Computed values

| formula | symmetry | theory | volume of the conventional unit cell (24 atoms) [Å³] |
|---|---|---|---|
| InTa<sub>3</sub>O<sub>8</sub> | Cm | HSE | 326.6 |